First-principles data

| Formula | Space group | Theory | Result |
|---|---|---|---|
| BiSb3Te3S3 | Cm | r2SCAN+rVV10 | average Bader volume of Bi 23.8 Å³; average Bader volume of Sb 23.7 Å³; average Bader volume of Te 40.0 Å³; average Bader volume of S 27.6 Å³ |
| C6H18AsO6P3S6 | P-1, triclinic | r2SCAN+rVV10 | average Bader volume of C 9.3 Å³; average Bader volume of H 6.8 Å³; average Bader volume of As 16.4 Å³; average Bader volume of P 6.0 Å³; average Bader volume of O 14.4 Å³; average Bader volume of S 31.5 Å³ |
| BiSc(PO4)2 | P-3m1 | r²SCAN | average Bader volume of Bi 17.1 Å³; average Bader volume of Sc 8.4 Å³; average Bader volume of P 2.7 Å³; average Bader volume of O 15.3 Å³ |
| Zn2I3Br | Pmm2, orthorhombic | r2SCAN+rVV10 | average Bader volume of Zn 15.1 Å³; average Bader volume of I 45.0 Å³; average Bader volume of Br 37.3 Å³ |
| KNaSmTaO5 | P4/nmm | r²SCAN | average Bader volume of K 19.9 Å³; average Bader volume of Na 8.0 Å³; average Bader volume of Sm 15.0 Å³; average Bader volume of Ta 10.4 Å³; average Bader volume of O 16.0 Å³ |
| CuMg14MnO16 | Pmmm | r2SCAN+U | average Bader volume of Cu 9.2 Å³; average Bader volume of Mg 4.5 Å³; average Bader volume of Mn 8.5 Å³; average Bader volume of O 13.8 Å³ |
| Mg2Cu6Ga5 | Pm-3, cubic | r²SCAN | average Bader volume of Mg 6.1 Å³; average Bader volume of Cu 14.7 Å³; average Bader volume of Ga 16.6 Å³ |
| Ag2AlCl6 | C2/c, monoclinic | r2SCAN+rVV10 | average Bader volume of Ag 17.4 Å³; average Bader volume of Al 4.6 Å³; average Bader volume of Cl 29.2 Å³ |
| Ca6NiBi2 | P-62m | r2SCAN+rVV10 | average Bader volume of Ca 17.4 Å³; average Bader volume of Ni 55.6 Å³; average Bader volume of Bi 56.9 Å³ |
| C7H14AgF3O3S4Si | P2_1, monoclinic | r2SCAN+rVV10 | average Bader volume of Ag 20.4 Å³; average Bader volume of H 6.6 Å³; average Bader volume of Si 4.5 Å³; average Bader volume of C 10.9 Å³; average Bader volume of O 16.6 Å³; average Bader volume of S 17.8 Å³ |
| Ce2YRu2 | C2/c | r²SCAN | average Bader volume of Ce 22.0 Å³; average Bader volume of Y 17.4 Å³; average Bader volume of Ru 25.8 Å³ |
| AgMgSn2Te4 | P2/m, monoclinic | r2SCAN+rVV10 | average Bader volume of Ag 20.8 Å³; average Bader volume of Mg 7.0 Å³; average Bader volume of Sn 24.0 Å³; average Bader volume of Te 37.2 Å³ |
| Pd7Te3 | C2/m, monoclinic | r²SCAN | average Bader volume of Pd 16.8 Å³; average Bader volume of Te 20.6 Å³ |
| CaFeInO4 | Cmcm, orthorhombic | r2SCAN+U | average Bader volume of Ca 11.6 Å³; average Bader volume of Fe 9.7 Å³; average Bader volume of In 14.8 Å³; average Bader volume of O 15.5 Å³ |
| C44H26 | P-1, triclinic | r2SCAN+rVV10 | average Bader volume of C 10.5 Å³; average Bader volume of H 6.8 Å³ |
| CaRhAl | Pbcm, orthorhombic | r²SCAN | average Bader volume of Ca 14.8 Å³; average Bader volume of Rh 33.6 Å³; average Bader volume of Al 12.2 Å³ |
| Sr2Mg3Cu2 | C2/m, monoclinic | r²SCAN | average Bader volume of Sr 22.9 Å³; average Bader volume of Mg 16.1 Å³; average Bader volume of Cu 42.0 Å³ |
| Ti3PS3 | I4_132, cubic | r²SCAN | average Bader volume of Ti 9.3 Å³; average Bader volume of P 20.6 Å³; average Bader volume of S 23.7 Å³ |
| Ba2Ag5In5 | Amm2, orthorhombic | r²SCAN | average Bader volume of Ba 30.6 Å³; average Bader volume of Ag 25.8 Å³; average Bader volume of In 24.8 Å³ |
| SrIn6 | P4/nbm, tetragonal | r²SCAN | average Bader volume of Sr 21.8 Å³; average Bader volume of In 29.4 Å³ |
| Hf2ZrRhAu2Al3 | Amm2, orthorhombic | r²SCAN | average Bader volume of Hf 14.3 Å³; average Bader volume of Zr 14.3 Å³; average Bader volume of Rh 31.0 Å³; average Bader volume of Au 30.1 Å³; average Bader volume of Al 8.7 Å³ |
| BaAcO2Br | I4mm, tetragonal | r2SCAN+rVV10 | average Bader volume of Ba 26.4 Å³; average Bader volume of Ac 25.2 Å³; average Bader volume of O 15.7 Å³; average Bader volume of Br 40.4 Å³ |
| HfZrTiNi4As4 | Pm, monoclinic | r²SCAN | average Bader volume of Hf 13.4 Å³; average Bader volume of Zr 13.6 Å³; average Bader volume of Ti 10.5 Å³; average Bader volume of Ni 12.9 Å³; average Bader volume of As 20.4 Å³ |
| FePt9Ga2 | P4/mmm, tetragonal | r²SCAN | average Bader volume of Fe 9.4 Å³; average Bader volume of Pt 16.5 Å³; average Bader volume of Ga 10.3 Å³ |